First-principles data

* Sr$_{3}$NiTa$_{2}$O$_{9}$ (space group #164): r²SCAN+U energy above hull 0.0 meV/atom, density 7.17 g/cm³, formation energy with spin-orbit coupling -3.139 eV/atom
* Pr$_{3}$Au$_{3}$Bi$_{4}$ (space group #220): r²SCAN+rVV10 (remark: 4f levels left out) energy above hull 0.0 meV/atom, density 11.38 g/cm³, formation energy with spin-orbit coupling -0.838 eV/atom
* TlDyIn$_{2}$Cl$_{6}$ (space group #146): r²SCAN+rVV10 (remark: 4f levels left out) energy above hull 57 meV/atom, density 4.46 g/cm³, formation energy with spin-orbit coupling -1.685 eV/atom
* LiBaZr$_{2}$F$_{11}$ (space group #87): DFT-r2SCAN energy above hull 0.0 meV/atom, cohesive energy 5.66 eV/atom, density 4.72 g/cm³
* MgSeO3 (space group Pnma): DFT-r2SCAN energy above hull 37 meV/atom, cohesive energy 4.31 eV/atom, density 4.42 g/cm³
* NiAl$_{2}$Br$_{8}$ (space group #15): r²SCAN+U+rVV10 energy above hull 10 meV/atom, density 3.89 g/cm³
* CaLa6OsI12 (space group R-3): r²SCAN+rVV10 energy above hull 0.0 meV/atom, cohesive energy 4.26 eV/atom, density 5.17 g/cm³, formation energy with spin-orbit coupling -1.561 eV/atom
* beta-krypton difluoride: r²SCAN+rVV10 energy above hull 19 meV/atom, cohesive energy 0.73 eV/atom, density 3.51 g/cm³; vs lab value: KrF2 (solid): density 3.22 g/cm³
* Cs2UI2Cl4 (space group #139): r²SCAN+U energy above hull 8 meV/atom, density 4.15 g/cm³
* Y$_{4}$Al$_{4}$O$_{11}$ (space group #6): DFT-r2SCAN energy above hull 81 meV/atom, cohesive energy 6.73 eV/atom, density 5.25 g/cm³
* Rb$_{2}$Cu$_{3}$CrF$_{12}$ (space group #12): r²SCAN+U energy above hull 20 meV/atom, density 3.90 g/cm³
* C$_{11}$H$_{13}$NO (space group #4): r²SCAN+rVV10 energy above hull 147 meV/atom, cohesive energy 4.86 eV/atom, density 1.31 g/cm³